Computed values

When AlBiGa<sub>2</sub>N<sub>4</sub> in Aem2, #39 is calculated with revTPSS (remark: doubtful: it includes the strain energy of another functional's geometry), the relative energy E<sub>rel</sub> (reference: I-4 ordering) is 2.262 meV atom⁻¹.